Computed values

ScRu2As2 (I4/mmm) was studied in r2SCAN meta-GGA, where its computed energy band gap equals 0.00 eV.